Within PET-OMAD-S (machine-learned potential), tetragonal In2BP3 [I-4m2] (+1.5% axial strain in the [001] direction) is found to have a mean κ_lat (T = 300 K) of 14.44 W m⁻¹ K⁻¹, a lattice thermal conductivity perpendicular to the c axis at room temperature of 16.71 W m⁻¹ K⁻¹ and an orientation-averaged phonon thermal conductivity at room temperature for isotopically pure material of 14.55 W m⁻¹ K⁻¹.